First-principles data

We ran r2SCAN on YScIn2 (Pmmm) and found that its calculated bandgap is 0.0 eV.
We ran r²SCAN+rVV10 on NdHg(100)/orthorhombic BaTiO3(010) (remark: this method failed a lab check: work of separation) and found that its ideal work of separation is 2.07 J/m^2.
When La3RuGa (Pnma) is calculated with r2SCAN, the lanthanum 5d occupation number per atom is 2.2, the occupied La 5d band center relative to the Fermi level is -1.67 eV, the lanthanum 4f occupation number per atom is 0.2, the occupied La 4f band center relative to the Fermi level is -1.53 eV, the ruthenium 4d occupation number per atom is 7.3 and the occupied Ru 4d band center relative to the Fermi level is -2.19 eV.
We ran r2SCAN on BaGa2O4 (Cc) and found that its electron effective mass mn* (density of states) is 0.39 m0, its Nc at 300 K is 6.2e+18 cm⁻³, its CB1–CB2 separation is 2.30 eV, its effective mass of a hole (m*h) is 7.0 m0, its mh* (DOS) is 10 m0 and its hole effective density of states (Nv) at 300 K is 8.1e+20 cm⁻³.
We ran r²SCAN with HSE06 band edges on Si on B's site in YB3O6 (Ibam) (site 8j at 0.12 0.31 0) and found that its ε(+1/−1) − Ev is 4.47 eV and its Ec − ε(+1/−1) is 2.46 eV.
We ran r²SCAN+rVV10 on RuP2(010)/AlP(111)A and found that its ideal work of separation is 1.61 J/m^2, its shortest film–substrate distance is 2.21 angstrom and its dipole potential step across the interface is -0.18 eV.
We ran r2SCAN on AcCO (C2/m) and found that its actinium 6d occupation number per atom is 1.2, its centre of gravity of the occupied Ac 6d states with respect to the top of the valence band is -1.72 eV, its actinium 5f occupation number per atom is 0.4, its centre of gravity of the occupied Ac 5f states with respect to the top of the valence band is -1.19 eV, its carbon 2p occupation number per atom is 2.8 and its centre of gravity of the occupied C 2p states with respect to the top of the valence band is -1.41 eV.
We ran HSE06 on Ba4CaZr5O15 (P4/m) and found that its calculated bandgap is 4.7 eV.
We ran PBEsol on BaSrTiTe4 (P21/m) (remark: doubtful) and found that its ε∞ (isotropic average) is 8.812 and its directionally averaged long-wavelength refractive index is 2.969.
We ran r2SCAN on Sr6AuZn2 (C2/m) and found that its magnetization M is 0.0 μ_B/atom.
We ran r2SCAN on the XPS P 2p signal of K2P3 (Fddd) (reference: CoP, in space group 62) and found that its binding energy relative to the valence band maximum is 128.81 eV, its core-level binding energy shift is -0.69 eV, its core-level shift in the initial-state approximation is -1.51 eV and its final-state relaxation component of ΔBE is 0.81 eV.
When Cd2Hg2ZnSe5 (Cm) (+1.5% biaxial strain in the (001) plane) is calculated with Stillinger-Weber (force field) (remark: without LO-TO splitting), the maximum zone-center phonon frequency (no LO-TO splitting) is 297 cm^-1.
When YAgO2 (P63/mmc) (at 12 GPa) is calculated with r2SCAN, the ε∞ (isotropic average) is 4.809 and the directionally averaged long-wavelength refractive index is 2.193.
We ran r2SCAN on SmMnSb2 (P4/nmm) and found that its shear modulus is 43 GPa and its Young's modulus is 106 GPa.
When Mg2In3CrS8 (R-3m) is calculated with r²SCAN + SOC, the orbital magnetic moment of chromium with spins along c is -0.022 μB.
When Sc3Cu4Sn4 (Immm) is calculated with r2SCAN, the average QTAIM atomic volume of Sc is 12.6 Å3, the average QTAIM atomic volume of Cu is 15.8 Å3 and the average QTAIM atomic volume of Sn is 26.5 Å3.
We ran r2SCAN on La5Ni2As (I4/mcm) and found that its ε2 at 3 eV excluding the intraband (Drude) term is 11 and its ε2 at 5 eV excluding the intraband (Drude) term is 6.4.
We ran r2SCAN on Cr3PdP4 (Pm) and found that its C44 is 60.0 GPa, its C55 is 87.9 GPa, its C66 is 82.0 GPa, its C15 is -4.7 GPa, its C25 is 5.1 GPa and its C35 is -0.9 GPa.
When the (001) surface plane of Cd2Sn2Sb3P (C2) (Cd termination above Sb) is calculated with r²SCAN+rVV10, the work function φ is 4.8 eV.
When Cd4Te3Se (Pmm2) is calculated with GW (G0W0 from r²SCAN), the calculated smallest direct band-gap energy Eg,dir is 1.60 eV, the Z_VBM is 0.77, the spectral weight of the quasiparticle peak at the CBM is 0.80, the calculated electronic band gap Eg with SOC included is 1.39 eV and the calculated direct band gap with SOC is 1.39 eV.
When CaMg2BiAs (P3m1) is calculated with r²SCAN+rVV10, the phonon cut-off frequency ν_max is 307 cm^-1, the highest LO phonon frequency at Γ is 281 cm^-1, the phonon band centre is 163 cm^-1, the Debye temperature from the first moment of the phonon density of states is 313 K, the max. phononic bandgap width is 0 cm^-1 and the zero-point energy is 30.3 meV atom⁻¹.
When Pd4Cu5Al (P-1) is calculated with r2SCAN, the aluminum electric field gradient (Vzz) is 1.73 ×10²¹ V/m², the Al quadrupolar asymmetry parameter ηQ is 0.19, the magnitude of e²qQ/h at the Al site is 6.12 MHz and the frequency of the uppermost Al NQR line is 1.82 MHz.
When Ca4Te3Se (Cmmm) is calculated with r²SCAN + SOC, the spin-orbit splitting energy Δ0 of the valence band is 0.79 eV, the valence-band spin-splitting energy is 0.00 meV, the coefficient α of the SOC-induced valence-band spin splitting is 0.00 eV Å, the SOC-induced conduction-band spin splitting is 0.00 meV and the conduction-band spin-splitting coefficient α is 0.00 eV Å.
We ran r2SCAN on the (010) surface of Mg2GaSbN4 (Pc) and found that its surface IP is 5.3 eV.